DFT results

Within r2SCAN, the (001) facet of CuGa2AsSe2 [I-4m2, #119] (outermost layer half a layer of Cu, subsurface Se, from the bulk band edges) is found to have a surface ionization energy of 4.71 eV.

Within r2SCAN, the (111) facet of cubic yttria is found to have a surface ionization energy of 5.65 eV.

The (001) surface of Mg6Ge2Si [Immm] (ending in half a plane of Mg2Si over Mg2Ge, from the bulk band edges) was studied in r2SCAN, where its surface ionization energy equals 3.78 eV.

Within r2SCAN, the (10-11) facet of LiSrP [P63/mmc, #194] (outermost layer half a layer of Sr, subsurface Li, from the bulk band edges) is found to have a surface ionization energy of 2.44 eV.

Within r²SCAN+rVV10, the (10-10) facet of TlI3 (thallium(I) triiodide) [P-3c1, #165] is found to have a surface ionization energy of 6.08 eV.

The (11-20) facet of In2Ga2P3As [P3m1, #156] (6.0 Å slab) was studied in HISS, where its surface ionization energy equals 6.08 eV.

The (010) facet of La4N2SSe2 [C2/m, #12] (8.0 Å slab) was studied in r2SCAN, where its surface ionization energy equals 3.60 eV.

The (1110) facet of Mg4CdS5 [I-4m2, #119] (outermost layer Mg4CdS5, subsurface Mg4CdS5, from the bulk band edges) was studied in r2SCAN, where its surface ionization energy equals 6.59 eV.

Within r²SCAN+rVV10, the (331) surface of Rb2SnCl6 [Fm-3m] (ending in 2 Cl (out of RbCl3) over RbCl (out of RbCl3) and Sn, from the bulk band edges) is found to have a surface ionization energy of 7.58 eV.

The (001) surface of Hg2Cd2ZnTe5 [I-4m2] (ending in half a plane of Hg over Te and Cd, from the bulk band edges) was studied in r²SCAN+rVV10, where its surface ionization energy equals 5.03 eV.